Simulation summary

Compound	Space group	Theory	Result
monoclinic Cr2Ni3Pt4	C2/m	DFT-r2SCAN	ρλ along the worst axis 19.6 ×10⁻¹⁶ Ω m²
rhombohedral Ti2Se3	R-3	DFT-r2SCAN	ρλ along the worst axis 110 ×10⁻¹⁶ Ω m²; degree of spin polarization of the current 26 %
rhombohedral Ni3In2Te2	R-3m	DFT-r2SCAN	ρλ along the worst axis 24.4 ×10⁻¹⁶ Ω m²; degree of spin polarization of the current 3 %
rhombohedral Rh2IrIn4	R-3m	DFT-r2SCAN	ρλ along the worst axis 26.0 ×10⁻¹⁶ Ω m²
monoclinic TaPd2Au6	C2/m	DFT-r2SCAN	ρλ along the worst axis 18.2 ×10⁻¹⁶ Ω m²
hexagonal Sm5Ru19P12	P-62m	DFT-r2SCAN	ρλ along the worst axis 74.6 ×10⁻¹⁶ Ω m²
tetragonal CuAg2	P4/nmm	DFT-r2SCAN	ρλ along the worst axis 9.25 ×10⁻¹⁶ Ω m²
trigonal SrLaRh	P3m1	r2SCAN+rVV10	ρλ along the worst axis 51.3 ×10⁻¹⁶ Ω m²
orthorhombic Mg5MoRh6	Immm	DFT-r2SCAN	ρλ along the worst axis 21.1 ×10⁻¹⁶ Ω m²
tetragonal SrPd8Cu4	I4/mmm	DFT-r2SCAN	ρλ along the worst axis 17.2 ×10⁻¹⁶ Ω m²
orthorhombic MgIn2	Immm	DFT-r2SCAN	ρλ along the worst axis 9.57 ×10⁻¹⁶ Ω m²
orthorhombic YAlC	Cmcm	r2SCAN+rVV10	ρλ along the worst axis 54.8 ×10⁻¹⁶ Ω m²
Sr2Ni4ZnGe3	P-4m2	DFT-r2SCAN	ρλ along the worst axis 23.9 ×10⁻¹⁶ Ω m²
hexagonal CoIr3	P63/mmc	DFT-r2SCAN	ρλ along the worst axis 8.02 ×10⁻¹⁶ Ω m²; degree of spin polarization of the current -20 %
rhombohedral Mn3Fe2	R-3m	DFT-r2SCAN	ρλ along the worst axis 36.1 ×10⁻¹⁶ Ω m²
trigonal Sr3CeFe2O9	P-3m1	r2SCAN+U	ρλ along the worst axis 113 ×10⁻¹⁶ Ω m²; degree of spin polarization of the current 100 %
monoclinic Sc7Zr3	C2/m	DFT-r2SCAN	ρλ along the worst axis 38.1 ×10⁻¹⁶ Ω m²
tetragonal SrNbP	P4/nmm	r2SCAN+rVV10	ρλ along the worst axis 224 ×10⁻¹⁶ Ω m²
trigonal CoGa2Se4	P-3m1	r2SCAN+rVV10	ρλ along the worst axis 869 ×10⁻¹⁶ Ω m²; degree of spin polarization of the current 100 %
tetragonal FePd2Ag	P4/mmm	DFT-r2SCAN	ρλ along the worst axis 13.3 ×10⁻¹⁶ Ω m²; degree of spin polarization of the current 50 %
monoclinic Rh4Ir2Pt3	C2/m	DFT-r2SCAN	ρλ along the worst axis 5.71 ×10⁻¹⁶ Ω m²
Ca2MgZn3	R-3m	DFT-r2SCAN	ρλ along the worst axis 12.3 ×10⁻¹⁶ Ω m²
tetragonal Ca2RhPd3Ga4	P-4m2	DFT-r2SCAN	ρλ along the worst axis 19.9 ×10⁻¹⁶ Ω m²
tetragonal Mg2CoIn8	P4/mmm	DFT-r2SCAN	ρλ along the worst axis 26.0 ×10⁻¹⁶ Ω m²